DFT results

Crystal; Space group; Method; Result
Cs₄BiSb₃; P2₁, no. 4; r2SCAN; "cell volume V 787.2 Å³; number of formula units Z 2; volume per atom 49.20 Å³"
CdZnS₂; P4̄m2, no. 115; r2SCAN; "cell volume V 89.16 Å³; number of formula units Z 1"
HfMoN₂; P6̄m2, no. 187; optB88-vdW; "cell volume V 43.46 Å³; number of formula units Z 1"
Cr4Ti5GeO18; P1; r²SCAN+U; "cell volume V 285.3 Å³; number of atoms in the cell 28"